First-principles data

r²SCAN+U predicts that Li2Co3MnO8 (C2/m) has a calculated minimum direct band gap of 1.39 eV.
DFT-HSE06 gives a random mixed crystal of Rh0.067Al0.933P (F-43m, No. 216) a calculated band gap Eg of 0.60 eV.
r²SCAN+rVV10 gives MgSnBi2 (I-42d) a ⟨q_Bader⟩(Mg) of 1.48 e, a ⟨q_Bader⟩(Sn) of 0.30 e and a ⟨q_Bader⟩(Bi) of -0.89 e.
DFT-HSE06 gives the (11-20) surface plane of KCrOsO6 (P312, No. 149) (10.2 Å slab) (remark: not the ground state) a largest atomic spin magnetic moment of 2.095 Bohr magnetons.